| compound | space group | theory | field gradient Vzz (Sr) [×10²¹ V/m²] | field gradient's asymmetry (Sr) | quadrupole coupling size (Sr) [MHz] | highest NQR line (Sr) [MHz] | field gradient Vzz (Al) [×10²¹ V/m²] | field gradient's asymmetry (Al) |
|---|---|---|---|---|---|---|---|---|
| trigonal SrAl(PO4)2 | P-3m1, #164 | DFT-r2SCAN | -5.11 | 0.00 | 37.7 | 6.28 | 0.08 | 0.00 |